With rev-vdW-DF2, we obtain for Na2RhH2 (space group I4/mmm) a total spin moment of 0.00 μB per formula unit.